{"formula": "2H-CuInO2", "sg": "P63/mmc", "case": "F on O's site", "xc": "DFT-HSE06", "charge-state transition level (+1/0) referenced to the VBM [eV]": 1.58, "charge-state transition level (+1/0) under the CBM [eV]": 0.10}
{"formula": "alpha-BaZn2As2", "sg": "Pnma", "case": "Li on Zn's site, site 4c at 0.1 0.25 0.05", "xc": "r2SCAN with HSE06 band edges", "charge-state transition level (0/−1) referenced to the VBM [eV]": 0.01, "charge-state transition level (0/−1) under the CBM [eV]": 0.77}
{"formula": "zinc blende GeSi", "sg": "F-43m", "case": "Ce replacing Ge", "xc": "r2SCAN with HSE06 band edges", "charge-state transition level (+1/0) referenced to the VBM [eV]": 0.49, "charge-state transition level (+1/0) under the CBM [eV]": 0.61, "charge-state transition level (0/−1) referenced to the VBM [eV]": 0.55, "charge-state transition level (0/−1) under the CBM [eV]": 0.55}
{"formula": "Hf₃O₃N₂", "sg": "Cmcm", "case": "Cr_Hf, Wyck. 8f, x/a = 0, y/b = 0.14, z/c = 0.56", "xc": "DFT-HSE06", "charge-state transition level (+2/+1) referenced to the VBM [eV]": 0.43, "charge-state transition level (+2/+1) under the CBM [eV]": 4.15, "charge-state transition level (+1/0) referenced to the VBM [eV]": 0.79, "charge-state transition level (+1/0) under the CBM [eV]": 3.79, "charge-state transition level (0/−1) referenced to the VBM [eV]": 1.42, "charge-state transition level (0/−1) under the CBM [eV]": 3.16}
{"formula": "β-silicon nitride", "case": "Ge_Si–Al_Si center", "xc": "PBE0", "remark": "Al_Si–Ge_Si(-3) has rearranged away from the named sites; some electrons of Al_Si–Ge_Si(-3) may be the host's own", "charge-state transition level (−1/−3) referenced to the VBM [eV]": 5.44}
{"formula": "NbS3-I", "sg": "P-1", "case": "S vacancy, site 2i at 0.38 0.38 0.19", "xc": "DD-RSH-CAM", "charge-state transition level (+2/+1) referenced to the VBM [eV]": 0.26, "charge-state transition level (+2/+1) under the CBM [eV]": 0.84, "charge-state transition level (+1/0) referenced to the VBM [eV]": 0.28, "charge-state transition level (+1/0) under the CBM [eV]": 0.83}
{"formula": "GeSe₂ (germanium diselenide)", "sg": "Fdd2", "case": "As_Ge, Wyckoff position 16b at (0.12, 0.14, -0.02)", "xc": "DFT-HSE06", "charge-state transition level (+1/0) referenced to the VBM [eV]": 1.40, "charge-state transition level (+1/0) under the CBM [eV]": 1.08, "charge-state transition level (0/−1) referenced to the VBM [eV]": 1.52, "charge-state transition level (0/−1) under the CBM [eV]": 0.96}
{"formula": "GaAl2N3", "sg": "Cc", "case": "interstitial N", "xc": "r2SCAN with HSE06 band edges", "remark": "further charges may be stable", "charge-state transition level (0/−1) referenced to the VBM [eV]": 2.98, "charge-state transition level (0/−1) under the CBM [eV]": 1.58}
{"formula": "SnSiSe₃", "sg": "P2₁/c", "case": "In_Sn", "xc": "DFT-HSE06", "remark": "further charges may be stable", "charge-state transition level (+1/−1) referenced to the VBM [eV]": 0.84, "charge-state transition level (+1/−1) under the CBM [eV]": 1.37}
{"formula": "As₂Se₂S", "sg": "C2/m", "case": "Vac_S", "xc": "r2SCAN+rVV10 with HSE06 band edges", "remark": "further charges may be stable; From another starting structure this defect rearranged the whole cell, so a lower form exists, its energies are upper limits, and its levels may be wrong", "charge-state transition level (+2/0) referenced to the VBM [eV]": 0.38, "charge-state transition level (+2/0) under the CBM [eV]": 0.73}
{"formula": "CdZnTe2", "sg": "R3m", "case": "In on Cd's site", "xc": "r2SCAN+rVV10 with HSE06 band edges", "remark": "further charges may be stable", "charge-state transition level (+1/−1) referenced to the VBM [eV]": 1.66, "charge-state transition level (+1/−1) under the CBM [eV]": 0.03}
{"formula": "ordered Ga₀.₇₅Al₀.₂₅N", "sg": "Pm", "case": "Co_Ga, Wyckoff position 1b at (0.0, 0.5, 0.5)", "xc": "r2SCAN with HSE06 band edges", "charge-state transition level (+2/+1) referenced to the VBM [eV]": 0.54, "charge-state transition level (+2/+1) under the CBM [eV]": 3.18, "charge-state transition level (+1/0) referenced to the VBM [eV]": 0.86, "charge-state transition level (+1/0) under the CBM [eV]": 2.86, "charge-state transition level (0/−1) referenced to the VBM [eV]": 2.06, "charge-state transition level (0/−1) under the CBM [eV]": 1.66}